Calculated properties

With r2SCAN, we obtain for Pb3Ga10GeO20 (space group C2/m) an average volume of lead atoms by Bader partitioning of 23.0 Å3, an average volume of gallium atoms by Bader partitioning of 8.4 Å3, an average volume of germanium atoms by Bader partitioning of 6.1 Å3 and an average volume of oxygen atoms by Bader partitioning of 14.2 Å3. With r²SCAN+rVV10, we obtain for Sr2PaNpS6 (space group P21/c) an average volume of strontium atoms by Bader partitioning of 19.4 Å3, an average volume of protactinium atoms by Bader partitioning of 18.5 Å3, an average volume of neptunium atoms by Bader partitioning of 20.6 Å3 and an average volume of sulfur atoms by Bader partitioning of 31.2 Å3. Calculations on LiSH·H2O (space group C2/m) with r²SCAN+rVV10 yield an average volume of lithium atoms by Bader partitioning of 3.5 Å3, an average volume of oxygen atoms by Bader partitioning of 20.4 Å3, an average volume of hydrogen atoms by Bader partitioning of 3.6 Å3 and an average volume of sulfur atoms by Bader partitioning of 33.8 Å3. Calculations on CuNiCrO4 (space group Imma, orthorhombic) with r²SCAN+U yield an average volume of copper atoms by Bader partitioning of 10.8 Å3, an average volume of nickel atoms by Bader partitioning of 7.9 Å3, an average volume of chromium atoms by Bader partitioning of 7.1 Å3 and an average volume of oxygen atoms by Bader partitioning of 11.0 Å3. Calculations on UScPt6 (space group P4/mmm, tetragonal) with r2SCAN yield an average volume of uranium atoms by Bader partitioning of 16.1 Å3, an average volume of scandium atoms by Bader partitioning of 9.5 Å3 and an average volume of platinum atoms by Bader partitioning of 18.1 Å3. With r2SCAN, we obtain for Sc6GeSi2S3 (space group C2/m, monoclinic) an average volume of scandium atoms by Bader partitioning of 11.1 Å3, an average volume of germanium atoms by Bader partitioning of 29.1 Å3, an average volume of silicon atoms by Bader partitioning of 28.9 Å3 and an average volume of sulfur atoms by Bader partitioning of 26.0 Å3. Calculations on HfZn2Al5 (space group C2/m, monoclinic) with r2SCAN yield an average volume of hafnium atoms by Bader partitioning of 16.9 Å3, an average volume of zinc atoms by Bader partitioning of 18.7 Å3 and an average volume of aluminum atoms by Bader partitioning of 15.6 Å3. Calculations on Ba2CuAuSb2 (space group P-6m2, hexagonal) with r²SCAN+rVV10 yield an average volume of barium atoms by Bader partitioning of 27.7 Å3, an average volume of copper atoms by Bader partitioning of 21.4 Å3, an average volume of gold atoms by Bader partitioning of 29.5 Å3 and an average volume of antimony atoms by Bader partitioning of 36.3 Å3.